{"compound": "TaPt2", "space_group": "Immm", "method": "PBEsol", "phonon-limited resistivity at 300 K along the best direction [μΩ cm]": 7.07, "ratio of the highest to the lowest resistivity by direction": 5.00, "phonon-limited resistivity at 77 K by Ziman's formula [μΩ cm]": 2.16, "rise of the phonon-limited resistivity with temperature at 300 K [% per K]": 0.35, "Drude lifetime of the electrons at 300 K [fs]": 10.7, "plasma energy in PBEsol [eV]": 6.13}
{"compound": "CaC2-type BaO₂", "system": "at 5 GPa", "method": "r2SCAN", "mean electron effective mass [electron masses]": 0.52}